Calculated properties

1. C6H10N4O4 in P-1: r²SCAN+rVV10 calculated band gap 1.74 eV
2. rock-salt PbSe, on the r2SCAN+rVV10 structure: QSGW with the vertex calculated band gap 0.89 eV [lab value: band gap 0.28 eV (direct)]
3. In3Se3S in R-3m, #166: HSE06 hybrid DFT calculated band gap 0.00 eV
4. Ta4Nb5W2 in P-1: r2SCAN meta-GGA calculated band gap 0.00 eV
5. RhFeZnO4 in Imma, #74: GW (G₀W₀@r²SCAN) calculated band gap 1.93 eV
6. bismuthinite (Bi2S3): r²SCANh calculated band gap 2.19 eV [lab value: band gap 1.3 eV (298 K)]
7. Al3PmSrO7 in Cmm2, #35: HSE06 hybrid DFT (remark: 4f levels left out) calculated band gap 5.97 eV
8. In2Pd2MgLi in P-3m1, #164: r2SCAN meta-GGA calculated band gap 0.00 eV
9. PdPt3V2 in Pmm2, #25: DFT-LDA calculated band gap 0.00 eV
10. Mo2RuSe4 in P1, #1: HSE06 hybrid DFT calculated band gap 1.10 eV [lab value: Mo2RuSe4 (Chevrel phase, R-3): band gap 1.3 eV]
11. Al5NaP4Te2 in I-4m2, #119: r2SCAN meta-GGA calculated band gap 0.65 eV
12. Sc16O15 in R-3m, #166: HSE06 hybrid DFT calculated band gap 0.00 eV